DFT results

Fe<sub>3</sub>Pt [Immm] by r2SCAN → μ<sub>0M</sub> 2.07 T, electron spin polarisation at ε<sub>F</sub> -63 % [measured: Fe3Pt (Cu3Au type, Pm-3m): saturation moment per atom 2.24 μB (0 K, ordered state)]
Ba(O<sub>2</sub>)<sub>3</sub> [C2/c] by r2SCAN and HSE06 → frequency ω of the strongest infrared-active mode 1179 cm^-1, integrated molar absorption coefficient of the strongest IR band 1451 km/mol, IR intensity summed over all modes 3239 km/mol, highest infrared-active longitudinal optical mode frequency 1254 cm^-1
Rb<sub>2</sub>Er<sub>2</sub>TeS<sub>6</sub> [C2/m] by r2SCAN+rVV10 → density of states effective mass for electrons 9.9 m_e, conduction band effective density of states N<sub>c</sub> at room temperature 7.8e+20 cm^-3, splitting between the lowest and second-lowest conduction bands 0.00 eV, m<sub>h</sub>* 1.5 m_e, effective hole mass for density of states calculations 4.9 m_e, N<sub>V</sub> (300 K) 2.7e+20 cm^-3
CsPu(AsO4)2 [P-3] by r2SCAN → E above hull 16 meV/atom, crystal binding energy relative to isolated atoms 4.65 eV/atom, crystal density 4.82 g/cm³, formation energy per atom including spin-orbit coupling -1.984 eV/atom
Ti<sub>3</sub>GeO<sub>8</sub> [C222] by r2SCAN → average volume per atom 11.2 Å³/atom
Ti<sub>11</sub>O<sub>18</sub> [P1], wavelength: 633, thickness: 10 by r2SCAN, for the best-conducting or the mean polarisation (remark: above a zero of ε1 at 0.11 eV that is too damped to count) → lowest plasmon energy (best-conducting or mean polarization) 2.51 eV
SrLaC4 [P2/c] by r2SCAN → minimum ħω_p over polarizations 2.99 eV, ω<sub>p</sub>,mid/ω<sub>p</sub>,max (principal values) 1, flat-surface absorptance averaged over the solar spectrum 57 %, visible light transmittance of a film 10 nm thick 92 %, Q<sub>LSP</sub> (−ε′/ε″) at 633 nm 0.10, reflectance at 633 nm 27 %
Fe<sub>3</sub>(SO<sub>4</sub>)<sub>2</sub>(OH)<sub>5</sub>·2H<sub>2</sub>O [P1] by r2SCAN+U+rVV10 → E<sub>f</sub> -1.39 eV/atom
RbBaZnF<sub>6</sub> [Imma] by HSE06 → size of the largest magnetic moment inside any zinc atomic sphere 0.31 μ_B, size of the largest magnetic moment inside any fluorine atomic sphere 0.17 μ_B
Zr<sub>4</sub>RhIn [P4/mmm] by PBEsol → average volume per atom 20.5 Å³/atom
ErV2Al20 [Fd-3m] by r2SCAN → mean Er on-site force constant 83 N/m, mean V on-site force constant 231 N/m, mean Al on-site force constant 109 N/m
C<sub>7</sub>H<sub>10</sub>ClN [Pca2<sub>1</sub>] by r2SCAN+rVV10 → effective mass of electrons 2.60 m_e
Rh<sub>2</sub>FeGa [P4/mmm] by r2SCAN → free-carrier plasma frequency 2.60 eV, root-mean-square Fermi velocity 3.36 ×10⁵ m/s, λ × ρ<sub>0</sub> 27.4 ×10⁻¹⁶ Ω m², lowest plasma frequency ω<sub>p</sub> 2.28 eV, highest plasma frequency ω<sub>p</sub> in any direction 2.74 eV, ρ<sub>0λ</sub> along the best axis 25.7 ×10⁻¹⁶ Ω m²
ordered Cd<sub>0.25</sub>Mg<sub>0.75</sub>O [R3m] by PBEsol+U → orientationally averaged effective hole mass (harmonic average) 1.086 m_e
NbIrGa [P-62m] by r2SCAN → shear modulus 104 GPa, Young's modulus E 272 GPa, transverse contraction ratio 0.30, crystal density 12.7 g/cm³, K 227 GPa, universal elastic anisotropy index 0.07
AuAg<sub>4</sub>Sn [C2/m] by MACE-MPA-0 (machine-learned potential) → wavenumber of the lowest-lying optical phonon at the Brillouin zone centre (negative if imaginary) 48.29 cm^-1
Sn<sub>3</sub>Te [P4/mmm] by r2SCAN+rVV10 → ε<sub>1</sub> at 633 nm -29, imaginary part of the relative permittivity at 633 nm 39
Cs<sub>3</sub>NaS [Pm-3m] by SOGGA → wavenumber of the lowest-lying optical phonon at the Brillouin zone centre (negative if imaginary) 18.88 cm^-1, optical birefringence (extraordinary minus ordinary) 0.000
La4C2N5 [C2/m] by r2SCAN → compression modulus 143 GPa
LuCr<sub>4</sub>Al<sub>8</sub> [I4/mmm] by r2SCAN with spin–orbit coupling → magnetocrystalline anisotropy K -0.29 MJ/m³, MCA energy -0.092 meV per magnetic atom
Sc<sub>2</sub>Mg<sub>2</sub>Ag<sub>3</sub>Zn [P-4m2] by r2SCAN → compression modulus 79 GPa
ε-InSe, shear strain of +1.12% between the [1-100] and [0001] directions by HSE06+D3 → average nearest-neighbor distance ⟨d<sub>NN</sub>⟩ 2.639 angstrom, shortest center-to-vertex distance in the In coordination polyhedron 2.638 angstrom, longest In–X distance (X = first-shell neighbor) 2.790 angstrom
CdH10C8O12 [P-1] by r2SCAN+rVV10 → closest H–O contact distance 0.98 angstrom, closest C–O contact distance 1.24 angstrom, closest Cd–O contact distance 2.24 angstrom
Mg<sub>2</sub>V<sub>2</sub>O<sub>7</sub> [C2/c] by r2SCAN → E above hull 9 meV/atom, crystal binding energy relative to isolated atoms 5.74 eV/atom, crystal density 2.98 g/cm³ [measured: Mg2V2O7 (triclinic, P-1): density 3.1 g/cm³ (observed density)]
YAg<sub>3</sub>Ni<sub>4</sub>O<sub>12</sub> [Im-3] by r2SCAN+U → d ln M/d ln V 1.48, K 195 GPa
WO<sub>3</sub> [P2<sub>1</sub>/c], phosphorus atom occupying an oxygen lattice site (PO), Wyckoff 4e, fractional coordinates (0.25, 0.18, 0.49), defect formation energy minimized over allowed chemical potentials by r2SCAN with HSE06 band edges (remark: further charges may be stable) → defect formation energy at the valence band maximum (q = +3) -2.99 eV
KIrSe2 [R-3m] by r2SCAN (remark: without LO-TO splitting) → maximum zone-center phonon frequency (no LO-TO splitting) 216 cm^-1
SrB<sub>4</sub>O<sub>6</sub>F<sub>2</sub> [P-1] by r2SCAN → strontium electric field gradient (V<sub>zz</sub>) 3.95 ×10²¹ V/m², η of the EFG at Sr 0.84, abs(C<sub>Q</sub>) for Sr 29.1 MHz, highest nuclear quadrupole resonance frequency of strontium 4.57 MHz
α-quartz-type BeF<sub>2</sub>, hole transport by HSE06 with spin–orbit coupling (remark: The holes are so heavy that they may hop rather than move in bands, which the calculation assumes) → thermoelectric power (TEP) at room temperature with doping of 1e+18 per cubic centimetre 852 μV K⁻¹, thermoelectric power (TEP) at room temperature with doping of 1e+19 per cubic centimetre 654 μV K⁻¹, thermoelectric power (TEP) at room temperature with doping of 1e+20 per cubic centimetre 456 μV K⁻¹, thermoelectric power (TEP) at room temperature with doping of 1e+21 per cubic centimetre 257 μV K⁻¹
1T''-NbTe<sub>2</sub> by r2SCAN+rVV10 → crystal density 7.23 g/cm³, signed distance to the hull of all other phases (positive above) -52 meV/atom, crystal binding energy relative to isolated atoms 4.47 eV/atom, DOS(E<sub>F</sub>) 0.37 per eV per atom [measured: density 7.6 g/cm³]
LuCuSb<sub>2</sub> [P4/nmm] by r2SCAN → dip position in the reflection spectrum 520 nm, dip reflectivity R<sub>dip</sub> 47 %
rocksalt ErBi, electrons as charge carriers by HSE06 → thermoelectric power (TEP) at 900 K with doping of 1e+18 per cubic centimetre -14 μV K⁻¹, thermoelectric power (TEP) at 900 K with doping of 1e+19 per cubic centimetre -14 μV K⁻¹, thermoelectric power (TEP) at 900 K with doping of 1e+20 per cubic centimetre -16 μV K⁻¹, thermoelectric power (TEP) at 900 K with doping of 1e+21 per cubic centimetre -25 μV K⁻¹